Simulation summary

Task: estimate the r2SCAN+rVV10 result for orthorhombic LiNdTi2O6 (space group Pmc2_1).
Answer: conventional cell volume 222.6 Å³ and number of atoms in the cell 20

Q: What does optB86b-vdW give for rhombohedral TiBi2H (space group R3m)?
A: The conventional cell volume (hexagonal axes) is 244.6 Å³, the number of formula units Z is 3 and the volume per atom is 20.38 Å³.

Task: estimate the r²SCAN result for monoclinic LiSrAlN2 (space group P2_1/c).
Answer: conventional cell volume (Z = 4) 255.2 Å³

Task: estimate the r²SCAN result for orthorhombic Ca2Cu3Si5 (space group Ibam).
Answer: conventional cell volume (Z = 4) 645.2 Å³